First-principles data

r2SCAN+U gives Ge1 Ni1 O6 W1 (space group Pnc2, #30) a density of 7.50 g/cm³ and an energy above competing phases of 69 meV/atom.
r2SCAN+rVV10 predicts that C8H4F4O (space group P21/c, #14) has a nearest neighbours (C–H) of 1.08 Å, a nearest neighbours (C–O) of 1.21 Å, a nearest neighbours (C–F) of 1.33 Å and a nearest neighbours (C–C) of 1.38 Å.
r2SCAN+rVV10 predicts that K2AgSb (space group Cmcm) (at 300 K) has a cubic forces at classical thermal displacements percent of harmonic of 26, a four phonon percent of heat carrying phonons scattering of 14 and a tunnelling percent of conductivity of 9.
Boltzmann equation in r2SCAN, with S's mass set to 127.6 gives S1 Te4 Zn5 (space group I-4, #82) (temperature: 300, mass of: S, mass: 127.6) a mean lattice thermal conductivity at 300 K by the Boltzmann equation in r2SCAN, with one element's mass changed of 12.87 W/(m K), a lattice thermal conductivity in its best direction at 300 K by the Boltzmann equation in r2SCAN, with one element's mass changed of 13.07 W/(m K), a lattice thermal conductivity in its worst direction at 300 K by the Boltzmann equation in r2SCAN, with one element's mass changed of 12.47 W/(m K), a ratio of the best direction's lattice thermal conductivity to the worst's at 300 K by the Boltzmann equation in r2SCAN, with one element's mass changed of 1.05, a mean lattice thermal conductivity with one isotope of each element at 300 K by the Boltzmann equation in r2SCAN, with one element's mass changed of 13.22 W/(m K) and a mean width of the phonons, as a share of their frequency, at 300 K by the Boltzmann equation in r2SCAN, with one element's mass changed of 0.86 %.
DFT-r2SCAN predicts that Ag1 As1 La1 O1 (space group P4/nmm, #129) has a volume of 19.8 Å³ per atom.
r2SCAN with HSE06 band edges gives the HfRu–CdSe(10-10) interface (remark: this method failed its lab check) an electron barrier of -0.08 eV and a hole barrier of 1.50 eV.
DFT-r2SCAN predicts that a disordered solid solution of Zr0.25Hf0.75O2 (space group P21/c, #14) has a volume of 11.6 Å³ per atom.
DFT-r2SCAN predicts that Eu2(CN2)F2 (space group P-3m1) has a mean Bader charge (Eu) of 1.66 e, a mean Bader charge (C) of 1.67 e, a mean Bader charge (N) of -1.65 e and a mean Bader charge (F) of -0.85 e.
DFT-PBEsol gives the (110) surface of NpCl4 (space group I41/amd) (8.7 Å film) a largest spin moment on one atom of 3.353 μB.
DFT-r2SCAN gives C6 Hf1 Nb3 Ta2 (space group P3m1, #156) a resistivity from phonons at 300 K (in the basal plane) of 29.87 μΩ cm, a resistivity from phonons at 300 K (along c) of 35.75 μΩ cm, an electron-phonon coupling constant λ of 0.872 and an electrons' mean free path at 300 K of 3.431 nm.
DFT-HSE06 gives Y replacing Ba in Ba2 La1 O6 Ta1 (space group R-3, #148) (doped with 25% yttrium) a computed widest gap near the Fermi level of 4.700 eV and a computed gap between filled and empty levels of 0.000 eV.
r2SCAN+rVV10 predicts that IGZO glass (Ga:In:Zn = 55:23:22) (remark: a learned potential made the glass) has a Cahill-Pohl minimum thermal conductivity at 300 K of 0.97 W/(m K), a Cahill-Pohl minimum thermal conductivity at high temperature of 1.1 W/(m K), a longitudinal speed of sound of 5.18 km/s and a transverse speed of sound of 2.66 km/s.